Computed values

PET-MAD-S 1.6 (machine-learned potential) predicts that zinc-blende gallium(III) phosphide in F-43m has a unit cell volume of 161.7 Å³ and a number of formula units Z of 4.

r²SCAN gives ScMgPt2 in Fm-3m a conventional cell volume of 266.4 Å³, a number of atoms in the cell of 16 and a volume per atom of 16.65 Å³.